1. AgCu3O2 (P2): PBEsol calculated band-gap energy 0.32 eV
2. La4SiSb2 (I-42d): r2SCAN+rVV10 (remark: metallic, and in good metals electrons carry most of the heat) bulk/shear modulus ratio 1.74, longitudinal sound velocity 3.79 km/s, transverse acoustic velocity 2.16 km/s, Debye-averaged speed of sound 2.41 km/s, Debye temperature 227 K, minimum lattice thermal conductivity κ_min 0.46 W/m·K
3. ZnSe/Mg0.375Cd0.625S heterojunction on a (001) ZnSe substrate: HSE06 + spin-orbit coupling conduction band offset Ec(Cd0.625Mg0.375S) − Ec(ZnSe) -0.375 eV, valence band offset Ev(ZnSe) − Ev(Cd0.625Mg0.375S) 0.878 eV, calculated band gap of ZnSe 2.323 eV, calculated band gap of Mg0.375Cd0.625S 2.826 eV
4. a-SiN (atomic ratio Si:N = 42.9:57.1), phosphorus substituting for silicon, mean over sites: HSE06 (remark: this method missed its lab check in oxides; a learned potential made the glass; only 3 of 6 sites gave a value) E_vert(0→+1) referenced to the valence band maximum 0.71 eV, E_CBM − ε_vert(0→+1) 3.57 eV, E_vert(0→-1) referenced to the valence band maximum 3.69 eV, E_CBM − ε_vert(0→-1) 0.58 eV, E_vert(-1→0) referenced to the valence band maximum 0.73 eV, E_CBM − ε_vert(-1→0) 3.61 eV
5. RhCu2Zn5 (I4/mmm): r2SCAN Fermi-level density of states 0.26 per eV per atom
6. Mn2FeZn (P4/mmm): MACE-MPA-0 (machine-learned potential) lowest optical-branch frequency at the BZ center (negative for an imaginary mode) 86.08 1/cm
7. MgPu2Br6 (C2/m): HSE06 calculated band-gap energy 1.22 eV
8. I4/mcm CoSn2(110) on Cmce P(010): r2SCAN+rVV10 minimum atom–atom distance between film and substrate 2.19 angstrom, interface dipole 0.01 eV
9. AlSnSbO6 (P-31c), gallium substituting for tin, in the growth that favours it most: r2SCAN with HSE06 band edges (remark: further charges may be stable) E_form (EF at midgap) 1.72 eV
10. GdRe4Si2 (Pnnm): r2SCAN (remark: without LO-TO splitting) maximum zone-center phonon frequency (no LO-TO splitting) 431 1/cm
11. NaBC (P-6m2): HSE06 calculated direct band gap 1.80 eV, bandgap calculated with spin–orbit coupling (SOC) 0.92 eV
12. La14AlBi (P4/mmm): r2SCAN density of states at the Fermi level with spin-orbit coupling 0.92 per eV per atom
13. MgZn3O4 (Cm), hydrogen interstitial: HSE06 (+/0) donor level above the valence band 3.02 eV, (+/0) donor level below the conduction band 0.05 eV
14. CoGaCr2O6 (R3): r2SCAN+U in-plane electron effective mass m*ab 3.4 m0, electron effective mass along c 2.1 m0
15. Fe2Co (Cmmm): r2SCAN + spin-orbit coupling magnetic hardness parameter κ 0.10, spin magnetization μ₀M 2.45 T [lab value: Fe2Co (phase not stated): saturation magnetisation 2.43 T (298 K, saturation induction, approximate composition)]
16. LuCoC2 (Amm2): r2SCAN lowest optical-branch frequency at the BZ center (negative for an imaginary mode) 171.9 1/cm
17. LaIrGaN (P4/nmm): r2SCAN bulk modulus K 141 GPa
18. Cu2CdGeTe2Se2 (Fmm2): r2SCAN+rVV10 first moment of the normalized copper partial phonon density of states 122 1/cm, first moment of the normalized cadmium partial phonon density of states 95 1/cm, first moment of the normalized germanium partial phonon density of states 183 1/cm, first moment of the normalized tellurium partial phonon density of states 119 1/cm, first moment of the normalized selenium partial phonon density of states 150 1/cm
19. hexagonal perovskite Ba5Ta4O15: r2SCAN first moment of the normalized barium partial phonon density of states 109 1/cm, first moment of the normalized tantalum partial phonon density of states 180 1/cm, first moment of the normalized oxygen partial phonon density of states 411 1/cm
20. Ba2Cr2Ti4O13 (C2/m): r2SCAN+U E_hull 1 meV/atom, ρ_calc 4.89 g cm⁻³
21. CuInTiSe3 (P21/m): r2SCAN Vzz(Cu) 1.76 ×10²¹ V/m², EFG asymmetry parameter η at the Cu site 0.15, Cu quadrupolar coupling magnitude 9.37 MHz, highest Cu NQR frequency 4.70 MHz, Vzz(In) 3.94 ×10²¹ V/m², EFG asymmetry parameter η at the In site 0.24
22. Sr2FeAlO6 (P4/mmm), at 600 K: r2SCAN+U (remark: metallic, and in good metals electrons carry most of the heat; the lattice part leaves out scattering by electrons, so may be too high) κL along a 4.1 W/m·K, lattice thermal conductivity κl in the b direction 4.1 W/m·K, κL,c 3.2 W/m·K
23. Fe2CoPt2Ni3 (Pmmm), at 8 GPa: r2SCAN cell parameter a 3.598 angstrom, b 3.659 angstrom, c-axis lattice parameter 7.218 angstrom, ρ_calc 12.88 g cm⁻³, average nearest-neighbor distance ⟨dNN⟩ 2.545 angstrom, d_min(Co–first shell) 2.542 angstrom
24. ErAgSn (P63mc): r2SCAN E_f -0.64 eV per atom